Calculated properties

Crystal & Space group & Theory & Highest LO frequency of the IR-active modes [cm^-1] \\
\hline
GaSiPS & P3m1 & r2SCAN and r2SCAN+rVV10 & 495 \\
SmK3As2S8 & C2/c & r2SCAN and r2SCAN+rVV10 & 469 \\
NiRb3O2 & P42/mnm & r2SCAN+rVV10 and HSE06 & 715 \\
NiCoV4O12 & P1 & r2SCAN+U and HSE06 & 1039 \\
BaTi2(P2O7)2 & C2/c & r2SCAN+U and HSE06 & 1241 \\
Bi3InSe6 & R3m & r2SCAN and r2SCAN+rVV10 & 193 \\
RhLaTe & F-43m & r2SCAN and r2SCAN+rVV10 & 167 \\
Ga4As3P & P-43m & r2SCAN & 355 \\